Computed values

KLiMgO2 (space group C2/m) was studied in r2SCAN, where its electron effective mass m* equals 0.47 m₀.
Within LDA, Ca3GeF2 (space group Cmcm) (remark: doubtful) is found to have an electron effective mass m* of 0.20 m₀.
intermetallic Zr₃ScAg₄ (space group I4mm) was studied in PBEsol, where its formation energy equals -0.2 eV per atom.
InB₃N₄ (space group P4̄3m) was studied in GFN1-xTB (tight binding), where its lowest ω_opt(Γ) (< 0 if imaginary) equals 252.2 cm-1.
Within HSE06, Li5VO(PO4)2 (space group Ibam) is found to have a computed min. direct gap of 3.07 eV.
intermetallic Y₄PtSn₈ (space group Pmm2) was studied in r2SCAN, where its mean atomic volume equals 26 Å3/atom.
L12 TiPt3 (space group Pm-3m) was studied in WC+SOC (remark: doubtful), where its density of states N(E) averaged over approximately E_F ± 0.2 eV equals 0.441 states/eV per atom.
lutetium manganese oxide (Lu₂Mn₂O₇) (space group Fd3̄m) (calculated at 300 K) was studied in r²SCAN+U, where its median mean free path (MFP) of heat-conducting phonons equals 64 nm, its κ-weighted median phonon speed equals 3.5 km s⁻¹ and its thermal-conductivity-weighted median phonon lifetime equals 16 ps.
Ba₂Mg₂BiSbH₂ (space group P4mm) (m/n superlattice, m = 1, n = 1) was studied in HSE06, where its formation energy equals -0.8 eV per atom.
Within r2SCAN, silver niobium molybdenum oxide (AgNbMoO₆) (space group P3̄1c) is found to have a Pugh's ductility index (B/G) of 3.10, a longitudinal sound velocity of 4.65 km s⁻¹, a transverse acoustic velocity of 2.21 km s⁻¹, an average acoustic velocity of 2.48 km s⁻¹, a Debye temperature (Θ_D) of 315 K and a minimum lattice thermal conductivity of 0.92 W m-1 K-1.
barium strontium gallium arsenide (Ba₂SrGa₂As₄) (space group C2/m) was studied in HSE06 + SOC, where its thermoelectric power of the undoped crystal along its lowest-resistivity direction at 300 K equals -755 μV/K, its thermoelectric power of the undoped crystal along its lowest-resistivity direction at 600 K equals -427 μV/K, its thermoelectric power of the undoped crystal along its lowest-resistivity direction at 900 K equals -305 μV/K, its S (undoped, second-best conducting axis, 300 K) equals 478 μV/K, its S (undoped, second-best conducting axis, 600 K) equals 368 μV/K and its S (undoped, second-best conducting axis, 900 K) equals 319 μV/K.
A (101̄4) slab of calcium gallium arsenide (CaGa₂As₂) (space group R3̄m) (Ga termination above CaAs₂, from the bulk band edges) was studied in r2SCAN, where its surface electron affinity χ equals 3.0 eV.
BaSr₂La₃N₃O₃ (space group Cm) was studied in PBEsol (remark: doubtful: it relaxed to a cell whose proportions differ from the given one's by over 8%), where its low-frequency dielectric constant equals 43.
La4RhGe3 (space group Pmm2) was studied in r2SCAN, where its formation energy equals -0.9 eV per atom.
A dilute Ir solute in D024 ZrPd3 (space group P63/mmc) was studied in r2SCAN (remark: it replaces Pd; with a chemical potential of -1.0 eV for the replaced atom), where its solution energy E_sol (elemental solute reference) equals -1.03 eV.
Within HSE06, thallium nickel platinum selenide (Tl₂NiPt₃Se₆) (space group P3̄m1) is found to have a computed E_gap of 0.3 eV.